{"formula": "LiPdGa", "sg": "F-43m, no. 216", "xc": "r2SCAN", "total spin moment per formula unit [μB]": 0.00}